Calculated properties

| Compound | Space group | Case | Functional | Electron-phonon resistivity at 300 K [μΩ·cm] |
|---|---|---|---|---|
| CuAgAu2 | P4/mmm | - | PBEsol+SOC | 3.3 |
| intermetallic Tm$_3$Ni$_6$Ga$_2$ | Im-3m | - | r²SCAN | 76.0 |
| lanthanum palladium copper germanide La$_2$PdCuGe$_4$ | Amm2 | - | r²SCAN | 51.0 |
| yttrium aluminum silicide YAl$_2$Si$_2$ | P-3m1 | - | r²SCAN | 15.0 |
| intermetallic CrPt$_8$ | I4/mmm | - | PBEsol | 13.0 |
| yttrium nickel silicide YNiSi | Pnma | - | r²SCAN | 43.0 |
| tungsten molybdenum silicide WMoSi$_2$ | P4mm | - | PBEsol | 19.2 |
| PdTeI | P4$_2$/mmc | - | PBEsol+SOC | 45.0 |
| ZrTaTiSi6 | P2 | - | PBEsol | 13.8 |
| Sc$_{12}$C$_5$S$_7$ | C2/m | - | PBEsol | 23.0 |
| titanium gallium carbide Ti$_4$GaC$_2$ | Cmcm | - | PBEsol | 29.7 |
| intermetallic HfRh$_2$Cu | Fm-3m | - | PBEsol | 41.5 |
| TiW2N3 | R32 | - | r²SCAN | 25.9 |
| Sc$_3$P$_2$Te | P6$_3$/mmc | - | r²SCAN | 19.0 |
| intermetallic YTiHfIr$_2$ | I-4m2 | in the YTiNbIr$_2$ lattice | r²SCAN | 43.7 |
| PtPd3 | P-6m2 | - | r²SCAN | 19.0 |